DFT results

Calculations on GaO$_{4}$VZn (#12) with r²SCAN+U yield an electric field gradient (EFG) V$_{zz}$ at zinc nuclei of 1.27 ×10²¹ V/m², an EFG asymmetry (Zn) of 0.48, an unsigned quadrupole coupling constant (QCC) of Zn of 3.76 MHz, a highest Zn NQR frequency of 1.08 MHz, an electric field gradient (EFG) V$_{zz}$ at vanadium nuclei of -8.41 ×10²¹ V/m² and an EFG asymmetry (V) of 0.37. Calculations on As$_{2}$Co$_{4}$Y (#136) with r2SCAN meta-GGA yield an electric field gradient (EFG) V$_{zz}$ at arsenic nuclei of -5.73 ×10²¹ V/m², an EFG asymmetry (As) of 0.91, an unsigned quadrupole coupling constant (QCC) of As of 43.1 MHz and a highest As NQR frequency of 24.3 MHz. Calculations on CrMgO$_{7}$P$_{2}$ (#2) with r²SCAN+U yield an electric field gradient (EFG) V$_{zz}$ at magnesium nuclei of 1.06 ×10²¹ V/m², an EFG asymmetry (Mg) of 0.24, an unsigned quadrupole coupling constant (QCC) of Mg of 5.08 MHz, a highest Mg NQR frequency of 1.51 MHz, an electric field gradient (EFG) V$_{zz}$ at chromium nuclei of -2.25 ×10²¹ V/m² and an EFG asymmetry (Cr) of 0.65. Calculations on O$_{6}$PuTa (#12) with r²SCAN+U yield an electric field gradient (EFG) V$_{zz}$ at tantalum nuclei of -1.43 ×10²¹ V/m², an EFG asymmetry (Ta) of 0.39, an unsigned quadrupole coupling constant (QCC) of Ta of 109 MHz and a highest Ta NQR frequency of 23.0 MHz. With r²SCAN+rVV10, we obtain for Ba$_{5}$N$_{5}$V (#12) an electric field gradient (EFG) V$_{zz}$ at vanadium nuclei of 0.95 ×10²¹ V/m², an EFG asymmetry (V) of 0.21, an unsigned quadrupole coupling constant (QCC) of V of 1.19 MHz and a highest V NQR frequency of 0.255 MHz. With r2SCAN meta-GGA, we obtain for AgNa$_{2}$NbSe$_{4}$ (#121) an electric field gradient (EFG) V$_{zz}$ at sodium nuclei of 0.61 ×10²¹ V/m², an EFG asymmetry (Na) of 1, an unsigned quadrupole coupling constant (QCC) of Na of 1.53 MHz, a highest Na NQR frequency of 0.883 MHz, an electric field gradient (EFG) V$_{zz}$ at silver nuclei of -4.79 ×10²¹ V/m² and an EFG asymmetry (Ag) of 0.00. Calculations on MgBeSn2P4 (I-4) with r2SCAN meta-GGA yield an electric field gradient (EFG) V$_{zz}$ at magnesium nuclei of -0.43 ×10²¹ V/m², an EFG asymmetry (Mg) of 0.00, an unsigned quadrupole coupling constant (QCC) of Mg of 2.05 MHz, a highest Mg NQR frequency of 0.614 MHz, an electric field gradient (EFG) V$_{zz}$ at beryllium nuclei of 0.013 ×10²¹ V/m² and an EFG asymmetry (Be) of 0.00. Calculations on BaBiPt (#12) with r²SCAN+rVV10 yield an electric field gradient (EFG) V$_{zz}$ at barium nuclei of -7.07 ×10²¹ V/m², an EFG asymmetry (Ba) of 0.48, an unsigned quadrupole coupling constant (QCC) of Ba of 40.3 MHz, a highest Ba NQR frequency of 20.9 MHz, an electric field gradient (EFG) V$_{zz}$ at bismuth nuclei of -46.1 ×10²¹ V/m² and an EFG asymmetry (Bi) of 0.76. With r2SCAN meta-GGA, we obtain for Al$_{9}$Mg$_{2}$Pd$_{3}$ (#15) an electric field gradient (EFG) V$_{zz}$ at magnesium nuclei of 0.28 ×10²¹ V/m², an EFG asymmetry (Mg) of 0.46, an unsigned quadrupole coupling constant (QCC) of Mg of 1.35 MHz and a highest Mg NQR frequency of 0.390 MHz. With r²SCAN+U, we obtain for HfO$_{6}$Sr$_{2}$V (#12) an electric field gradient (EFG) V$_{zz}$ at strontium nuclei of -2.79 ×10²¹ V/m², an EFG asymmetry (Sr) of 0.67, an unsigned quadrupole coupling constant (QCC) of Sr of 20.6 MHz, a highest Sr NQR frequency of 3.30 MHz, an electric field gradient (EFG) V$_{zz}$ at hafnium nuclei of 8.64 ×10²¹ V/m² and an EFG asymmetry (Hf) of 0.24. Calculations on Au$_{4}$Pd$_{4}$Ti (#139) with r2SCAN meta-GGA yield an electric field gradient (EFG) V$_{zz}$ at titanium nuclei of -1.18 ×10²¹ V/m², an EFG asymmetry (Ti) of 0.00, an unsigned quadrupole coupling constant (QCC) of Ti of 7.02 MHz, a highest Ti NQR frequency of 1.50 MHz, an electric field gradient (EFG) V$_{zz}$ at palladium nuclei of -6.22 ×10²¹ V/m² and an EFG asymmetry (Pd) of 0.38. With r2SCAN meta-GGA, we obtain for InSn$_{2}$Zn$_{2}$ (#127) an electric field gradient (EFG) V$_{zz}$ at zinc nuclei of -2.77 ×10²¹ V/m², an EFG asymmetry (Zn) of 0.31, an unsigned quadrupole coupling constant (QCC) of Zn of 8.17 MHz, a highest Zn NQR frequency of 2.41 MHz, an electric field gradient (EFG) V$_{zz}$ at indium nuclei of 6.72 ×10²¹ V/m² and an EFG asymmetry (In) of 0.00. Calculations on MnCoP2 (Pmn21) with r2SCAN meta-GGA yield an electric field gradient (EFG) V$_{zz}$ at manganese nuclei of -3.79 ×10²¹ V/m², an EFG asymmetry (Mn) of 0.30, an unsigned quadrupole coupling constant (QCC) of Mn of 30.3 MHz, a highest Mn NQR frequency of 8.92 MHz, an electric field gradient (EFG) V$_{zz}$ at cobalt nuclei of -0.71 ×10²¹ V/m² and an EFG asymmetry (Co) of 0.26. Calculations on C$_{5}$Hf$_{5}$Nb (#12) with r2SCAN meta-GGA yield an electric field gradient (EFG) V$_{zz}$ at niobium nuclei of 2.67 ×10²¹ V/m², an EFG asymmetry (Nb) of 0.75, an unsigned quadrupole coupling constant (QCC) of Nb of 20.7 MHz and a highest Nb NQR frequency of 3.28 MHz. With r2SCAN meta-GGA, we obtain for Ca2InSbO6 (P21/c) an electric field gradient (EFG) V$_{zz}$ at calcium nuclei of -2.73 ×10²¹ V/m², an EFG asymmetry (Ca) of 0.30, an unsigned quadrupole coupling constant (QCC) of Ca of 2.69 MHz, a highest Ca NQR frequency of 0.571 MHz, an electric field gradient (EFG) V$_{zz}$ at indium nuclei of -2.10 ×10²¹ V/m² and an EFG asymmetry (In) of 0.80. With r²SCAN+rVV10, we obtain for Rb2KAt3 (P-3m1) an electric field gradient (EFG) V$_{zz}$ at rubidium nuclei of -0.33 ×10²¹ V/m², an EFG asymmetry (Rb) of 0.00, an unsigned quadrupole coupling constant (QCC) of Rb of 1.05 MHz, a highest Rb NQR frequency of 0.526 MHz, an electric field gradient (EFG) V$_{zz}$ at potassium nuclei of 0.23 ×10²¹ V/m² and an EFG asymmetry (K) of 0.00. With r2SCAN meta-GGA, we obtain for Ag$_{2}$S$_{6}$Ta$_{3}$Te (#38) an electric field gradient (EFG) V$_{zz}$ at silver nuclei of -8.55 ×10²¹ V/m², an EFG asymmetry (Ag) of 0.82, an electric field gradient (EFG) V$_{zz}$ at tellurium nuclei of 84.4 ×10²¹ V/m² and an EFG asymmetry (Te) of 0.11. With r2SCAN meta-GGA, we obtain for La4CuIn (C2/c) an electric field gradient (EFG) V$_{zz}$ at copper nuclei of 6.19 ×10²¹ V/m², an EFG asymmetry (Cu) of 0.72, an unsigned quadrupole coupling constant (QCC) of Cu of 32.9 MHz, a highest Cu NQR frequency of 17.8 MHz, an electric field gradient (EFG) V$_{zz}$ at indium nuclei of -5.04 ×10²¹ V/m² and an EFG asymmetry (In) of 0.52. With r2SCAN meta-GGA, we obtain for Ag$_{2}$S$_{4}$SrTi (#23) an electric field gradient (EFG) V$_{zz}$ at silver nuclei of -12.6 ×10²¹ V/m², an EFG asymmetry (Ag) of 0.73, an electric field gradient (EFG) V$_{zz}$ at strontium nuclei of -3.09 ×10²¹ V/m², an EFG asymmetry (Sr) of 0.32, an unsigned quadrupole coupling constant (QCC) of Sr of 22.8 MHz and a highest Sr NQR frequency of 3.77 MHz. Calculations on Ni$_{2}$Rh$_{3}$Sr (#191) with r2SCAN meta-GGA yield an electric field gradient (EFG) V$_{zz}$ at strontium nuclei of 3.30 ×10²¹ V/m², an EFG asymmetry (Sr) of 0.00, an unsigned quadrupole coupling constant (QCC) of Sr of 24.3 MHz, a highest Sr NQR frequency of 4.05 MHz, an electric field gradient (EFG) V$_{zz}$ at nickel nuclei of 0.81 ×10²¹ V/m² and an EFG asymmetry (Ni) of 0.00. With r2SCAN meta-GGA, we obtain for GaNb$_{2}$Pd (#123) an electric field gradient (EFG) V$_{zz}$ at niobium nuclei of -2.90 ×10²¹ V/m², an EFG asymmetry (Nb) of 0.86, an unsigned quadrupole coupling constant (QCC) of Nb of 22.4 MHz, a highest Nb NQR frequency of 3.50 MHz, an electric field gradient (EFG) V$_{zz}$ at palladium nuclei of -5.76 ×10²¹ V/m² and an EFG asymmetry (Pd) of 0.00. Calculations on Mg2Ni3In2 (R-3m) with r2SCAN meta-GGA yield an electric field gradient (EFG) V$_{zz}$ at magnesium nuclei of 1.27 ×10²¹ V/m², an EFG asymmetry (Mg) of 0.00, an unsigned quadrupole coupling constant (QCC) of Mg of 6.09 MHz, a highest Mg NQR frequency of 1.83 MHz, an electric field gradient (EFG) V$_{zz}$ at indium nuclei of -10.1 ×10²¹ V/m² and an EFG asymmetry (In) of 0.00. With r²SCAN+rVV10, we obtain for SrAgSb2 (P4/nmm) an electric field gradient (EFG) V$_{zz}$ at strontium nuclei of 1.16 ×10²¹ V/m², an EFG asymmetry (Sr) of 0.00, an unsigned quadrupole coupling constant (QCC) of Sr of 8.53 MHz, a highest Sr NQR frequency of 1.42 MHz, an electric field gradient (EFG) V$_{zz}$ at silver nuclei of 0.91 ×10²¹ V/m² and an EFG asymmetry (Ag) of 0.00. Calculations on AgBiOTe (P4/nmm) with r2SCAN meta-GGA yield an electric field gradient (EFG) V$_{zz}$ at oxygen nuclei of -2.10 ×10²¹ V/m², an EFG asymmetry (O) of 0.00, an unsigned quadrupole coupling constant (QCC) of O of 1.30 MHz, a highest O NQR frequency of 0.390 MHz, an electric field gradient (EFG) V$_{zz}$ at tellurium nuclei of 20.5 ×10²¹ V/m² and an EFG asymmetry (Te) of 0.00.